Calculated properties

Hf2Zn2Ga (space group Cmmm) was studied in r²SCAN, where its unit cell volume equals 170.3 Å³ and its number of atoms in the cell equals 10. Within AM05, CsKIn2Pb2 (space group P4mm) is found to have a unit cell volume of 228.8 Å³, a number of formula units Z of 1 and a volume per atom of 38.13 Å³. Ba4Tl3InAs4 (space group Cm) was studied in optPBE-vdW, where its cell volume V equals 841.6 Å³, its number of formula units Z equals 2 and its volume per atom equals 35.07 Å³. Ga5AlAsSb5 (space group Pmm2) was studied in LDA, where its unit cell volume (12 atoms) equals 322.5 Å³. TiReTc2 (space group P4/mmm) was studied in GGA-PBE, where its conventional cell volume (4 atoms) equals 59.20 Å³. Within r2SCAN+rVV10, Sc2GeTe4 (space group P2/m) is found to have a unit cell volume of 203.3 Å³ and a number of atoms in the cell of 7. Within PET-OMat-S+D3(BJ) (machine-learned potential), InGaSe2 (space group C2/m) is found to have a unit-cell volume of 402.8 Å³ and a number of formula units Z of 4. ZrVTi2Si4 (space group Pmm2) was studied in GGA-PBE, where its volume of the conventional unit cell equals 124.0 Å³ and its number of atoms in the cell equals 8. Within r²SCAN, TaNb3In2C2 (space group P3m1) is found to have a volume of the conventional unit cell of 126.0 Å³ and a number of formula units Z of 1. Within LDA, CdI2 (space group R-3m) is found to have a unit cell volume (hexagonal axes) of 607.0 Å³ and a number of formula units Z of 6. SiC (space group P-6m2) was studied in rVV10, where its unit-cell volume (Z = 4) equals 139.4 Å³. Within r2SCAN+rVV10, wolframite-type MgMoO4 is found to have a conventional cell volume (Z = 2) of 129.4 Å³. Mn3PdPt2Ni6 (space group C2/m) was studied in HSE03, where its unit cell volume equals 324.4 Å³ and its number of formula units Z equals 2. MgZnTaN3 (space group Cc) was studied in HSE, where its volume of the conventional unit cell equals 310.8 Å³, its number of formula units Z equals 4 and its volume per atom equals 12.95 Å³. Within LDA, Rb2KTcO4 (space group I-4) is found to have a unit cell volume of 296.5 Å³ and a number of atoms in the cell of 16. Mg3PtAl3Si2 (space group P-62m) was studied in LDA, where its cell volume (9 atoms) equals 151.0 Å³. Within MACE-MPA-0 (machine-learned potential), VNiSi (space group F-43m) is found to have a cell volume (12 atoms) of 164.6 Å³ and a volume per atom of 13.72 Å³. Within MACE-MPA-0 (machine-learned potential), Ag2CuSn (space group Pm) is found to have a unit cell volume (Z = 2) of 142.7 Å³. Within PBE+U, Gd2La2Ni3O10 (space group I4/mmm) is found to have a conventional cell volume (Z = 2) of 407.7 Å³. Within r²SCAN, ordered FeGe0.2Si0.8 (space group P212121) is found to have a unit cell volume (40 atoms) of 452.8 Å³. Within r²SCAN, Sr2Y2CuAgSe6 (space group Amm2) is found to have a volume of the unit cell (Z = 2) of 603.8 Å³. Sc2InTe (space group R3m) was studied in optB88-vdW, where its conventional cell volume (hexagonal axes, 12 atoms) equals 309.9 Å³. Within GGA-PBEsol, Y2GeS (space group R-3m) is found to have a unit cell volume (hexagonal axes, 12 atoms) of 270.5 Å³. Within r2SCAN+rVV10, RbMgSF (space group I-4m2) is found to have a cell volume V of 306.2 Å³ and a number of atoms in the cell of 16. Within r2SCAN+rVV10, Rb(N2)(N3) (space group Pmmn) is found to have a conventional cell volume (Z = 2) of 222.8 Å³ and a volume per atom of 18.57 Å³. Zn2SnGeAs4 (space group I-4) was studied in SOGGA11, where its volume of the conventional unit cell equals 384.9 Å³ and its number of formula units Z equals 2. Within HSE, Zn3BeSe4 (space group I-42m) is found to have a cell volume V of 343.4 Å³ and a number of atoms in the cell of 16. Within SevenNet-l3i5+D3(BJ) (machine-learned potential), F (space group R-3m) is found to have a unit cell volume (hexagonal axes) of 98.44 Å³ and a number of atoms in the cell of 6. Within TM, NiCuAl2 (space group P4/mmm) is found to have a unit cell volume of 48.66 Å³, a number of formula units Z of 1 and a volume per atom of 12.16 Å³. Within r2SCAN+rVV10, Cs2Zn3Te4 (space group Ibam) is found to have a cell volume V of 1223 Å³ and a number of atoms in the cell of 36. ferroelectric LiNbO3 (space group R3c) was studied in PET-OMat-S (machine-learned potential), where its cell volume V (hexagonal axes) equals 331.7 Å³ and its number of atoms in the cell equals 30. Ba2Cd3Ge (space group R-3m) was studied in PET-MAD-S 1.6 (machine-learned potential), where its unit-cell volume (hexagonal axes) equals 511.9 Å³ and its number of atoms in the cell equals 18.